1. chalcopyrite zinc tin nitride, P = 2.5 GPa: r2SCAN meta-GGA lowest optical phonon at the zone centre (negative if imaginary) 141.1 cm⁻¹
2. tetragonal Ca2PtH4 [I4/mmm]: PET-OMat-S (machine-learned potential) lowest optical phonon at the zone centre (negative if imaginary) 117.8 cm⁻¹
3. rhombohedral CoCrO3 [R-3]: r2SCAN meta-GGA (remark: doubtful: the run may have ended in a false, metastable or unconverged electronic or spin state) lowest optical phonon at the zone centre (negative if imaginary) -867.2 cm⁻¹
4. tetragonal CoNiP [P4/nmm]: r2SCAN meta-GGA lowest optical phonon at the zone centre (negative if imaginary) 97.07 cm⁻¹
5. Hf5Cr [Cmmm], on the lattice of Ti5Cr: PET-OMat-S (machine-learned potential) lowest optical phonon at the zone centre (negative if imaginary) 65.67 cm⁻¹
6. trigonal Cs2LiInCl6 [P-3m1]: GGA-PBEsol lowest optical phonon at the zone centre (negative if imaginary) 32.97 cm⁻¹, mean electronic relative permittivity 2.992, long-wavelength refractive index (mean over directions) 1.730, birefringence (extraordinary less ordinary index) 0.006
7. rhombohedral BaPdBi2O6 [R3]: GGA-PBEsol lowest optical phonon at the zone centre (negative if imaginary) 93.21 cm⁻¹
8. orthorhombic Al2ZrO5 [Cmcm]: HISS lowest optical phonon at the zone centre (negative if imaginary) -63.53 cm⁻¹
9. orthorhombic ZrPdAl2 [Cmcm]: PET-OMat-S (machine-learned potential) lowest optical phonon at the zone centre (negative if imaginary) 103.8 cm⁻¹
10. monoclinic NaAsSe3 [C2/m]: GGA-PBEsol lowest optical phonon at the zone centre (negative if imaginary) 24.75 cm⁻¹
11. tetragonal RuRh2Pt [I-4m2], under uniaxial strain of +0.5% in the [001] direction: r2SCAN meta-GGA lowest optical phonon at the zone centre (negative if imaginary) 156.8 cm⁻¹
12. SrBaNI [P-3m1]: GGA-PBEsol lowest optical phonon at the zone centre (negative if imaginary) 32.13 cm⁻¹, lattice thermal conductivity across the c axis at 300 K 1.717 W/(m K)
13. cubic ScCu4In [F-43m], under uniaxial strain of +2.4% in the [001] direction, other dimensions fixed: PET-OMat-S (machine-learned potential) lowest optical phonon at the zone centre (negative if imaginary) 95.88 cm⁻¹
14. orthorhombic CaZn [Cmcm]: r2SCAN meta-GGA lowest optical phonon at the zone centre (negative if imaginary) 110.6 cm⁻¹
15. orthorhombic Nb2PtAl3 [Cmmm], +1% isotropic strain within the (001) plane: GGA-PBEsol lowest optical phonon at the zone centre (negative if imaginary) 65.07 cm⁻¹
16. orthorhombic Ba2F5 [Ibam]: GGA-PBEsol lowest optical phonon at the zone centre (negative if imaginary) 73.41 cm⁻¹
17. hexagonal LuCuO2 [P63/mmc], -1.5% isotropic strain within the (10-10) plane: r2SCAN meta-GGA lowest optical phonon at the zone centre (negative if imaginary) 21.86 cm⁻¹, mean electronic relative permittivity 4.850, long-wavelength refractive index (mean over directions) 2.202
18. paramontroseite vanadium dioxide, (001) plane strained biaxially by +2%, remaining dimensions unchanged: MACE-MPA-0 (machine-learned potential) (remark: doubtful: it relaxed to a cell whose proportions differ from the given one's by over 8%) lowest optical phonon at the zone centre (negative if imaginary) 70.43 cm⁻¹
19. trigonal PbSWO6 [P3]: r2SCAN meta-GGA lowest optical phonon at the zone centre (negative if imaginary) 32.03 cm⁻¹
20. trigonal RbAgSnCl6 [P312], in the CsAgSnCl6 lattice: GGA-PBEsol lowest optical phonon at the zone centre (negative if imaginary) 25.98 cm⁻¹
21. tetragonal NiSn4 [I4/mmm], -2.4% isotropic strain within the (001) plane: MACE-MPA-0 (machine-learned potential) lowest optical phonon at the zone centre (negative if imaginary) 33.43 cm⁻¹
22. Cu2Al2SeS3 [C2], +1% uniaxial strain along [010]: r2SCAN meta-GGA lowest optical phonon at the zone centre (negative if imaginary) 75.55 cm⁻¹
23. tetragonal Sr2Zn2BiSbF2 [P4mm], in the Ba2Zn2BiSbF2 lattice: HSE06 hybrid DFT lowest optical phonon at the zone centre (negative if imaginary) 22.72 cm⁻¹
24. WPtHg [P4/nmm], on the lattice of WPtAg: HSE06 hybrid DFT lowest optical phonon at the zone centre (negative if imaginary) 12.78 cm⁻¹
25. Li3PSe4 [Pmn21]: PET-MAD-S 1.6 (machine-learned potential) lowest optical phonon at the zone centre (negative if imaginary) 43.29 cm⁻¹
26. monoclinic SrLi2GeS2Se2 [C2]: r2SCAN meta-GGA lowest optical phonon at the zone centre (negative if imaginary) 86.55 cm⁻¹
27. alpha-manganese(II) sulfate, -3.6% isotropic strain within the (001) plane: GGA-PBEsol lowest optical phonon at the zone centre (negative if imaginary) -26.65 cm⁻¹
28. orthorhombic TaMoN2 [Pmn21]: GGA-PBEsol lowest optical phonon at the zone centre (negative if imaginary) 71.83 cm⁻¹
29. orthorhombic HgCd3O4 [Pmmm], under uniaxial strain of -1.5% in the [010] direction: GGA-PBEsol lowest optical phonon at the zone centre (negative if imaginary) 71.27 cm⁻¹
30. tetragonal PbLaS2F [P4/nmm]: HSE06 hybrid DFT lowest optical phonon at the zone centre (negative if imaginary) -38.24 cm⁻¹
31. rhombohedral RbOsF6 [R-3m]: r2SCAN meta-GGA lowest optical phonon at the zone centre (negative if imaginary) -43.21 cm⁻¹
32. tetragonal Bi2OS2 [P4/nmm], under +4.5% shear between [001] and [100]: rVV10 lowest optical phonon at the zone centre (negative if imaginary) 23.10 cm⁻¹